Computed values

1. NbCoSn half-Heusler: DFT (PBE) crystal density 8.46 g/cm3, cohesion energy 5.38 eV atom⁻¹; vs observed: density = 8.51 g/cm³ (half-Heusler, polycrystal, 99.86% dense, spark plasma sintered, Archimedes)
2. trigonal Ni2HfS2 [P-3m1, No. 164]: r2SCAN meta-GGA crystal density 8.53 g/cm3, decomposition energy (negative if stable) 214 meV atom⁻¹, cohesion energy 5.18 eV atom⁻¹, total DOS at the Fermi energy 0.09 per eV per atom
3. tetragonal strontium thiocyanate [P-4m2, No. 115]: r2SCAN meta-GGA crystal density 2.35 g/cm3, decomposition energy (negative if stable) 217 meV atom⁻¹, cohesion energy 5.14 eV atom⁻¹
4. Mg2Si [Fm-3m], -2.25% biaxial strain in the (001) plane: r2SCAN meta-GGA crystal density 2.086 g/cm3, nearest-neighbor distance averaged over all atoms 2.707 Å, minimum first-shell distance around Si 2.707 Å, maximum distance from Si to its first-shell neighbors 2.707 Å, (001) out-of-plane strain 0.882 %; vs observed: unstrained Mg2Si (fluorite, Fm-3m): density = 1.94 g/cm³ (293 K)
5. Tm5Si3C [P63/mcm]: r2SCAN meta-GGA crystal density 8.33 g/cm3, decomposition energy (negative if stable) 32 meV atom⁻¹, total DOS at the Fermi energy 0.65 per eV per atom
6. KErTe2 [R-3m]: DFT (PBE) crystal density 5.39 g/cm3
7. Rb2Al2Sb2O7 [P-3m1]: r2SCAN meta-GGA crystal density 4.10 g/cm3, decomposition energy (negative if stable) -52 meV atom⁻¹, cohesion energy 4.92 eV atom⁻¹
8. monoclinic CuMnO2 [C2/m, No. 12]: r2SCAN+U+rVV10 crystal density 5.47 g/cm3, decomposition energy (negative if stable) -16 meV atom⁻¹; vs observed: density = 5.49 g/cm³ (crednerite, calculated from cell)
9. monoclinic LaBi3O4S2 [P2_1, No. 4]: r2SCAN meta-GGA crystal density 8.11 g/cm3, cohesion energy 4.45 eV atom⁻¹
10. tetragonal Sr2MnFeO6 [P4/mmm, No. 123]: r2SCAN+U crystal density 5.64 g/cm3, decomposition energy (negative if stable) 27 meV atom⁻¹, total DOS at the Fermi energy 0.18 per eV per atom
11. cubic ZnNiAl4O8 [F-43m, No. 216]: r2SCAN+U crystal density 4.52 g/cm3, decomposition energy (negative if stable) 31 meV atom⁻¹
12. Ce2MnN3 [Immm]: r2SCAN meta-GGA crystal density 7.60 g/cm3, decomposition energy (negative if stable) -109 meV atom⁻¹, cohesion energy 5.74 eV atom⁻¹, total DOS at the Fermi energy 0.70 per eV per atom
13. tetragonal lutetium oxybromide [P4/nmm, No. 129]: rev-vdW-DF2 crystal density 7.60 g/cm3, decomposition energy (negative if stable) 21 meV atom⁻¹
14. tetragonal GdPaAs2 [P4/mmm, No. 123]: r2SCAN meta-GGA crystal density 9.08 g/cm3, decomposition energy (negative if stable) 8 meV atom⁻¹, cohesion energy 5.50 eV atom⁻¹
15. orthorhombic Mo4BP3 [Cmcm, No. 63]: r2SCAN meta-GGA crystal density 7.57 g/cm3, decomposition energy (negative if stable) 83 meV atom⁻¹, cohesion energy 5.44 eV atom⁻¹, total DOS at the Fermi energy 0.46 per eV per atom
16. monoclinic Na4Fe5O10 [C2/m, No. 12]: r2SCAN+U crystal density 4.19 g/cm3, decomposition energy (negative if stable) 27 meV atom⁻¹